G0W0 with spin-orbit coupling gives Ba2In4AsP3 (P3m1) a calculated bandgap energy of 0.64 eV.
r2SCAN+rVV10 gives a-Si$_{39}$C$_{41}$N$_{13}$O$_{7}$ (2.547 g/cc) (remark: a learned potential made the glass; this method failed its lab check; its conductivities tend to be low) a vibrational thermal conductivity at 600 K in the Allen–Feldman model of 1.29 W/m-K.
r2SCAN gives hexagonal NiMn$_{3}$ (P6$_{3}$/mmc, hexagonal) a one-dimensional rms displacement of Mn atoms at 0 K of 0.043 Å and a one-dimensional rms displacement of Ni atoms at 0 K of 0.042 Å.
HISS gives CaTiPt2Al (I-4m2) a wavenumber of the lowest-lying optical phonon at the Brillouin zone centre (negative if imaginary) of 108.5 cm^-1.
r2SCAN predicts that cubic silicon dicarbodiimide (Si(CN$_{2}$)$_{2}$) (Pn-3m, cubic) has a ΔE$_{f}$ of -0.21 eV/atom.
BEEF-vdW predicts that triclinic C$_{13}$H$_{17}$Cl$_{2}$N$_{5}$O$_{2}$Pt (P-1, triclinic) (remark: doubtful: it includes the strain energy of another functional's geometry) has a ΔE$_{f}$ of -0.19 eV/atom.
r2SCAN gives tetragonal hafnium monosulfide (HfS) (I4$_{1}$md, tetragonal) a hull distance of 26 meV atom⁻¹, an E$_{coh}$ of 6.32 eV/atom, a density ρ of 10.22 g/cm^3 and a heat of formation with spin-orbit effects included of -1.660 eV/atom.
r2SCAN+rVV10 predicts that trigonal ReThBr (P-3m1, trigonal) has a wavelength of the dip in R(λ) of 450 nm and a dip reflectivity R$_{dip}$ of 31 %.
HSE06 predicts that tetragonal SnIrBa (P4/nmm, tetragonal) has an electronic density of states near the Fermi level (within about 0.2 eV) of 0.435 states/eV per atom.
r2SCAN gives ZnZr3O (Pm-3m) a V/N of 17.2 Å³ per atom.
SevenNet-0 (machine-learned potential) predicts that monoclinic NiCaBa (P2$_{1}$/m, monoclinic) (-2% uniaxial strain along [100]) (remark: doubtful: it relaxed to a cell whose proportions differ from the given one's by over 8%) has a wavenumber of the lowest-lying optical phonon at the Brillouin zone centre (negative if imaginary) of -65.84 cm^-1.
r2SCAN predicts that monoclinic Pt$_{2}$Rh$_{4}$V (C2/m, monoclinic) has an elastic tensor component C$_{44}$ of 174 GPa, an elastic tensor component C$_{55}$ of 133 GPa, an elastic tensor component C$_{66}$ of 178 GPa, an elastic tensor component C$_{15}$ of -34.0 GPa, an elastic tensor component C$_{25}$ of -2.9 GPa and an elastic tensor component C$_{35}$ of 36.7 GPa.
r2SCAN+rVV10 and r2SCAN predicts that monoclinic zinc metaarsenite (ZnAs$_{2}$O$_{4}$) (P2$_{1}$/c, monoclinic) has an effective longitudinal optical phonon frequency of 56 meV.
r2SCAN predicts that rhombohedral Y$_{3}$O$_{3}$Te (R-3, rhombohedral) has an electron effective mass for density of states calculations of 0.87 m_e, an effective conduction band density of states (300 K) of 2e+19 per cm³, a CB1–CB2 separation of 0.36 eV, a hole effective mass m$_{h}$* of 2.5 m_e, a hole DOS effective mass of 7.1 m_e and an effective density of states in the valence band at 300 K of 4.7e+20 per cm³.
r2SCAN gives orthorhombic Ir$_{2}$Rh$_{3}$Cr$_{3}$ (Immm, orthorhombic) a σ$_{abs}$/V for a small spherical nanoparticle in water at λ = 400–700 nm of 8.4 μm²/μm³ and a σ$_{abs}$/V for a small spherical nanoparticle in water at λ = 700–1350 nm of 2.8 μm²/μm³.
r2SCAN+U gives orthorhombic Cr$_{2}$Ca$_{2}$O$_{5}$ (Ima2, orthorhombic) (at 600 K) a median MFP of heat-carrying phonons of 5.4 nm, a median phonon group velocity (heat-carrying modes) of 3.4 km s⁻¹ and a median lifetime of the phonons responsible for heat conduction of 1.5 ps.
r2SCAN+rVV10 predicts that a-As$_{41}$Te$_{59}$ has a density ρ of 5.383 g/cm^3, a mean coordination of 2.493, a mean bond distance of 2.659 Å and an energy of formation of 0.116 eV/atom.
r2SCAN gives monoclinic UCsO$_{3}$Cl (P2$_{1}$/m, monoclinic) an RMS atomic displacement (O, a axis, 298 K) of 0.143 Å, a root-mean-square displacement of oxygen atoms along b at 298 K of 0.124 Å, a square root of the c-axis mean-square displacement (MSD) of O at 298 K of 0.158 Å, an RMS atomic displacement (Cl, a axis, 298 K) of 0.172 Å, a root-mean-square displacement of chlorine atoms along b at 298 K of 0.136 Å and a square root of the c-axis mean-square displacement (MSD) of Cl at 298 K of 0.135 Å.
r2SCAN gives Mg2CaBN3 (P63/mmc) (-1% biaxial strain in the (0001) plane) an ε$_{⊥}$ (normal to the (0001) plane) of 0.288 %.
HSE06 predicts that the (100) surface of FeAsS (P21/c) (ending in S over Fe, from the bulk band edges) has a surface EA of 4.87 eV.
HSE06 gives monoclinic BiLaK$_{2}$S$_{4}$ (P2/m, monoclinic) a V/N of 28.2 Å³ per atom.
SevenNet-0 (machine-learned potential) predicts that Se on the I site in rhombohedral potassium dichloroiodate (KICl$_{2}$) (R-3m, rhombohedral) (1 in 7) (remark: doubtful: it relaxed to a cell whose proportions differ from the given one's by over 8%) has a substitution energy of 0.84 eV.
r2SCAN gives tetragonal AgMg$_{5}$Sc$_{4}$ (P4/mmm, tetragonal) a number of 3d electrons per scandium atom in filled states of 2.1, an occupied Sc 3d band center relative to the Fermi level of -0.87 eV, a number of 4d electrons per silver atom in filled states of 9.9 and an occupied Ag 4d band center relative to the Fermi level of -5.16 eV.
r2SCAN predicts that cubic Ru$_{4}$SrSb$_{12}$ (Im-3, cubic) has a mean CLTE (1000 K) of 9.9 ppm/°C and a mean CLTE (1300 K) of 10.1 ppm/°C.